Q: What does r2SCAN and r2SCAN+rVV10 give for BaGa2Se4 [Cccm]?
A: The ε(0) is 9.1.